DFT results

Crystal, Symmetry, Theory, Mean interband ε2 from 800 to 2500 nm
BiCuSe3, C2/m, r²SCAN+rVV10, 8.7